First-principles data

HSE06 + SOC predicts that conduction electrons in MgCd4Te5 (I-4m2) has a Seebeck coefficient at 600 K (doping 1e+18 per cm³) of -315 μV/K, a Seebeck coefficient at 600 K (doping 1e+19 per cm³) of -140 μV/K and a Seebeck coefficient at 600 K (doping 1e+20 per cm³) of -41 μV/K.

HSE06 predicts that p-type conduction in erbium arsenide (ErAs) (Fm-3m) has a Seebeck coefficient at 600 K (doping 1e+18 per cm³) of -10 μV/K, a Seebeck coefficient at 600 K (doping 1e+19 per cm³) of -10 μV/K, a Seebeck coefficient at 600 K (doping 1e+20 per cm³) of -8 μV/K and a Seebeck coefficient at 600 K (doping 1e+21 per cm³) of 24 μV/K.

r²SCAN + SOC gives p-type conduction in spinel zinc gallate (Fd-3m) a Seebeck coefficient at 600 K (doping 1e+18 per cm³) of 857 μV/K, a Seebeck coefficient at 600 K (doping 1e+19 per cm³) of 658 μV/K, a Seebeck coefficient at 600 K (doping 1e+20 per cm³) of 460 μV/K and a Seebeck coefficient at 600 K (doping 1e+21 per cm³) of 262 μV/K.

r²SCAN + SOC gives conduction electrons in BiInSe3 (R3m) (remark: The undoped crystal's own electrons and holes change the coefficient by 10 μV/K or more up to 10¹⁸ per cm³ at 600 K and up to 10¹⁹ at 900 K, and the second set's often at heavier doping and lower temperature too. Those values hang on the gap, and on giving electrons and holes the same relaxation time. r2SCAN usually makes a gap too narrow. HSE06 gives these bands a gap of 0.64 eV) a Seebeck coefficient at 600 K (doping 1e+18 per cm³) of -428 μV/K, a Seebeck coefficient at 600 K (doping 1e+19 per cm³) of -263 μV/K, a Seebeck coefficient at 600 K (doping 1e+20 per cm³) of -138 μV/K and a Seebeck coefficient at 600 K (doping 1e+21 per cm³) of -77 μV/K.

HSE06 + SOC predicts that electrons in ScF3 (P6/mmm) has a Seebeck coefficient at 600 K (doping 1e+18 per cm³) of -770 μV/K, a Seebeck coefficient at 600 K (doping 1e+19 per cm³) of -572 μV/K, a Seebeck coefficient at 600 K (doping 1e+20 per cm³) of -374 μV/K and a Seebeck coefficient at 600 K (doping 1e+21 per cm³) of -180 μV/K.

HSE06 + SOC predicts that conduction electrons in In7GaO12 (C2/c) has a Seebeck coefficient at 600 K (doping 1e+18 per cm³) of -392 μV/K, a Seebeck coefficient at 600 K (doping 1e+19 per cm³) of -203 μV/K and a Seebeck coefficient at 600 K (doping 1e+20 per cm³) of -65 μV/K.

r²SCAN + SOC predicts that p-type conduction in KZn4Sb3O12 (R3) (remark: The holes are so heavy that they may hop rather than move in bands, which the calculation assumes) has a Seebeck coefficient at 600 K (doping 1e+18 per cm³) of 862 μV/K, a Seebeck coefficient at 600 K (doping 1e+19 per cm³) of 664 μV/K, a Seebeck coefficient at 600 K (doping 1e+20 per cm³) of 466 μV/K and a Seebeck coefficient at 600 K (doping 1e+21 per cm³) of 267 μV/K.

r²SCAN + SOC gives conduction electrons in InPSe3S (P1) a Seebeck coefficient at 600 K (doping 1e+18 per cm³) of -577 μV/K, a Seebeck coefficient at 600 K (doping 1e+19 per cm³) of -380 μV/K, a Seebeck coefficient at 600 K (doping 1e+20 per cm³) of -194 μV/K and a Seebeck coefficient at 600 K (doping 1e+21 per cm³) of -80 μV/K.

r²SCAN + SOC gives electrons in Rb2CuCl3 (Pnma) a Seebeck coefficient at 600 K (doping 1e+18 per cm³) of -479 μV/K, a Seebeck coefficient at 600 K (doping 1e+19 per cm³) of -284 μV/K and a Seebeck coefficient at 600 K (doping 1e+20 per cm³) of -116 μV/K.

HSE06 + SOC predicts that conduction electrons in ScCuSi (P-62m) has a Seebeck coefficient at 600 K (doping 1e+18 per cm³) of -16 μV/K, a Seebeck coefficient at 600 K (doping 1e+19 per cm³) of -16 μV/K, a Seebeck coefficient at 600 K (doping 1e+20 per cm³) of -16 μV/K and a Seebeck coefficient at 600 K (doping 1e+21 per cm³) of -9 μV/K.

HSE06 + SOC gives p-type conduction in BaSr2Bi2 (P-3m1) a Seebeck coefficient at 600 K (doping 1e+18 per cm³) of 570 μV/K, a Seebeck coefficient at 600 K (doping 1e+19 per cm³) of 374 μV/K, a Seebeck coefficient at 600 K (doping 1e+20 per cm³) of 197 μV/K and a Seebeck coefficient at 600 K (doping 1e+21 per cm³) of 88 μV/K.

r²SCAN + SOC predicts that holes in TlH5P2O8 (C2/c) (remark: The holes are so heavy that they may hop rather than move in bands, which the calculation assumes) has a Seebeck coefficient at 600 K (doping 1e+18 per cm³) of 790 μV/K, a Seebeck coefficient at 600 K (doping 1e+19 per cm³) of 591 μV/K, a Seebeck coefficient at 600 K (doping 1e+20 per cm³) of 394 μV/K and a Seebeck coefficient at 600 K (doping 1e+21 per cm³) of 201 μV/K.